- cubic Ba2HfSiO6 in Fm-3m: PBE0 net moment 0.00 μB/atom
- Na2Co2C2O7 in Cc: r²SCAN net moment 0.00 μB/atom
- orthorhombic hydrogen cyanide in Imm2: rev-vdW-DF2 net moment 0.00 μB/atom
- tetragonal ScCrO2F2 in I41md: r²SCAN net moment 0.00 μB/atom
- CsPt4Sb2 in Cmmm: r²SCAN+rVV10 net moment 0.00 μB/atom
- trigonal VReCl6 in P312: r²SCAN+U net moment 0.00 μB/atom
- (C6H2O2Cl2)(Br2) in P-1: r²SCAN+D4 net moment 0.00 μB/atom
- cubic Mn4Rh7Ge6 in Im-3m: r²SCAN net moment 0.00 μB/atom